{"compound": "Bi2O2Se (101)/Bi2Te3 (0001) interface", "method": "r2SCAN+rVV10", "ideal work of separation (W_sep) [J m-2]": 0.316, "shortest interfacial contact distance [angstrom]": 3.31}
{"compound": "NiGe (210) (MnP structure) with a Cr (110) overlayer", "method": "r2SCAN+rVV10", "separation work [J m-2]": 3.17, "interfacial work of adhesion (bounded above by 2γ of the metal) [J m-2]": 3.17, "Young contact angle θY [degrees]": 89, "equilibrium interface separation deq [angstrom]": 1.89}
{"compound": "PdSb2 (100)/Ca4Bi2O (001) interface", "method": "r2SCAN+rVV10", "remark": "this method failed a lab check: work of separation", "ideal work of separation (W_sep) [J m-2]": 0.90}
{"compound": "I-42d CdGeAs2(100) on F-43m InP(100), fit 2", "method": "r2SCAN+rVV10", "ideal work of separation (W_sep) [J m-2]": 1.86, "shortest interfacial contact distance [angstrom]": 2.36, "interfacial dipole energy [eV]": 0.190}